Simulation summary

Ce<sub>2</sub>BaRb<sub>3</sub>S<sub>6</sub> (space group No. 12) by r2SCAN+rVV10 -> net magnetization 0.00 μ_B/atom
Al<sub>2</sub>CuIr<sub>2</sub>CoV<sub>2</sub> (space group No. 115) by r2SCAN + spin-orbit coupling -> local orbital moment on V for spin quantisation along the c axis -0.008 Bohr magnetons, local orbital moment on V for spin quantisation along the a axis -0.007 Bohr magnetons
Zr<sub>3</sub>GeN<sub>2</sub> (space group No. 194) by DFT-r2SCAN -> bare Drude plasma energy 4.14 eV, unscreened plasma energy (minimum over polarisation directions) 3.95 eV, lowest plasmon frequency 15.39 eV, plasmonic quality factor −ε<sub>1</sub>/ε<sub>2</sub> at 633 nm 0.65, fraction of incident sunlight absorbed by an opaque specimen 34 %, daylight transmittance of a 10 nm film 21 %
HfFeB3 (space group Cmcm) by DFT-r2SCAN -> first-neighbor distance r(B–B) 1.78 Å, d<sub>NN</sub>(Fe–B) 2.08 Å, d<sub>NN</sub>(Hf–B) 2.46 Å
BiSn<sub>4</sub>Ca<sub>2</sub>Sb<sub>3</sub> (space group No. 6), pressurized to 4 GPa by SevenNet-l3i5 (machine-learned potential) -> mean atomic volume 26.6 Å^3/atom
cubic Na<sub>2</sub>S(111) grown on cubic ZnSe(110) by r2SCAN+rVV10 with HSE06 band edges -> valence band discontinuity ΔE<sub>v</sub> (positive if higher in the film) -0.202 eV, conduction band discontinuity ΔE<sub>c</sub> (positive if higher in the film) 1.04 eV
Mo<sub>4</sub>W<sub>3</sub>V (space group No. 47) by DFT-r2SCAN -> ε<sub>2</sub> at 0.5 eV excluding the intraband (Drude) term 23, ε<sub>2</sub> at 0.75 eV excluding the intraband (Drude) term 22, ε<sub>2</sub> at 1 eV excluding the intraband (Drude) term 31, ε<sub>2</sub> at 1.25 eV excluding the intraband (Drude) term 33, ε<sub>2</sub> at 1.5 eV excluding the intraband (Drude) term 31, ε<sub>2</sub> at 2 eV excluding the intraband (Drude) term 25
ordered SrSe<sub>0.2</sub>S<sub>0.8</sub> (space group No. 12), native S interstitial by r2SCAN+rVV10 with HSE06 band edges -> unpaired electron number in the q = +2 state 0.00, unpaired electron number in the q = +1 state 1, unpaired electron number in the q = 0 state 0.00, unpaired electron number in the q = -2 state 0.00
Rb<sub>2</sub>GeSe<sub>2</sub>O<sub>8</sub> (space group No. 166) by DFT-PBEsol -> mean atomic volume 15.3 Å^3/atom
Y/SiGe(110) Schottky junction by r2SCAN with HSE06 band edges -> Schottky barrier height for electrons 0.508 eV, Schottky barrier height for holes 0.527 eV
PdF<sub>2</sub> (space group No. 61) by DFT-HSE06 -> calculated VBM–CBM gap 2.72 eV
RePa<sub>2</sub>C<sub>2</sub> (space group No. 139) by DFT-r2SCAN -> bulk modulus B 188 GPa
Co<sub>3</sub>LaO<sub>6</sub> (space group No. 12) by r2SCAN+U -> root-mean-square displacement of oxygen atoms along a at 298 K 0.064 Å, O rms displacement from equilibrium along b, ⟨u_b²⟩^(1/2), at 298 K 0.064 Å, √⟨u_c²⟩ of O at 298 K 0.072 Å
ScMnTlF<sub>6</sub> (space group No. 149) by r2SCAN+U -> in-plane (ab) hole effective mass 8.5 m_0, m<sub>h</sub>* (∥ c) 5.3 m_0
Nb<sub>3</sub>B<sub>4</sub> (space group No. 71) by time-dependent r2SCAN -> energy of the dominant peak in the electron energy-loss spectrum from time-dependent DFT 23.5 eV
HfAs (space group Cmcm) by optB86b-vdW -> density of electronic states g(E) within roughly 0.4 eV on either side of the Fermi level 0.454 states/eV per atom
film of cubic LaMg<sub>2</sub>(100) on monoclinic BiSe<sub>2</sub>(10-1) by r2SCAN+rVV10 (remark: this method failed a lab check: work of separation) -> ideal work of separation 2.80 J m⁻²
Ba2PtSe (space group R-3m) by r2SCAN+rVV10 shifted to the HSE06 gap -> ordinary index n<sub>o</sub> at 589 nm (E ⊥ c) 3.25, n<sub>c</sub>(589 nm) 3.46
Zn<sub>3</sub>Cu<sub>3</sub>Ir<sub>2</sub> (space group No. 47) by DFT-r2SCAN -> calculated VBM–CBM gap 0.00 eV
Sn<sub>5</sub>Ge<sub>10</sub>Pb (space group No. 156), biaxial ε<sub>∥</sub> = +2%, (0001) plane by PET-OMat-S (machine-learned potential) -> mean atomic volume 29.9 Å^3/atom
Pt<sub>5</sub>ScSb (space group No. 123), [100] axis strained uniaxially by +1.2% by DFT-PBEsol -> mean atomic volume 17.1 Å^3/atom
Cu<sub>4</sub>TiSi (space group No. 63), spin-orbit: if heavy by DFT-r2SCAN -> electrical resistivity of a square nanowire 8 nm wide at 300 K (r2SCAN, with any SOC correction) 22.8 μΩ cm
LaVP<sub>2</sub>O<sub>8</sub> (space group No. 5) by r2SCAN+U -> d<sub>NN</sub>(P–O) 1.51 Å, d<sub>NN</sub>(V–O) 1.92 Å, d<sub>NN</sub>(La–O) 2.47 Å
ordered CdSe<sub>0.25</sub>S<sub>0.75</sub> (space group No. 31) by r2SCAN + spin-orbit coupling -> σ/τ (undoped, 900 K) 0.00061 ×10¹⁸ per Ω m s
InBa<sub>2</sub>SbSe<sub>5</sub> (space group No. 36), valence-band holes by HSE06 + spin-orbit coupling -> Seebeck coefficient at 900 K and a carrier concentration of 1e+18 cm⁻³ 650 uV/K, Seebeck coefficient at 900 K and a carrier concentration of 1e+19 cm⁻³ 452 uV/K, Seebeck coefficient at 900 K and a carrier concentration of 1e+20 cm⁻³ 256 uV/K, Seebeck coefficient at 900 K and a carrier concentration of 1e+21 cm⁻³ 73 uV/K
GdOBr (space group No. 129) by r2SCAN+rVV10 -> energy above hull (E<sub>hull</sub>) 0.0 meV per atom, cohesive energy E<sub>c</sub> 6.09 eV/atom, calculated density 6.89 g/cm3
RuFeMnGe (space group No. 216) by DFT-r2SCAN -> real permittivity ε′ at 633 nm 5.9, imaginary part of the dielectric constant at a wavelength of 633 nm 20
Cu<sub>3</sub>BaTe<sub>3</sub> (space group No. 176) by r2SCAN+rVV10 -> V<sub>zz</sub>(Ba) -3.85 ×10²¹ V/m², quadrupole asymmetry parameter for barium 0.00, magnitude of the Ba quadrupole coupling constant 22.0 MHz, position of the highest-frequency peak in the barium NQR spectrum 11.0 MHz, V<sub>zz</sub>(Cu) 0.60 ×10²¹ V/m², quadrupole asymmetry parameter for copper 0.89
NbSe<sub>2</sub>I<sub>2</sub> (space group No. 12), temperature: 300 by derived from AMSET without the carriers' screening of phonons (r2SCAN's bands fitted to HSE06's, with spin-orbit coupling), and from the phonons' Boltzmann equation (r2SCAN+rVV10) -> maximum n-type thermoelectric figure of merit at 600 K (κ<sub>L</sub> scaled from 300 K) 0.44
Mg<sub>4</sub>Ag<sub>3</sub>KF<sub>12</sub> (space group No. 204) by DFT-r2SCAN -> position of the highest-frequency peak in the magnesium NQR spectrum 0.053 MHz, V<sub>zz</sub>(F) 2.96 ×10²¹ V/m², quadrupole asymmetry parameter for fluorine 0.90
PaLi<sub>3</sub>Se<sub>4</sub> (space group No. 13) by DFT-r2SCAN -> electron effective mass 23.00 m_0
CdKRbF<sub>4</sub> (space group No. 107) by DFT-r2SCAN -> valence-band separation E<sub>v1</sub> − E<sub>v2</sub> 0.07 eV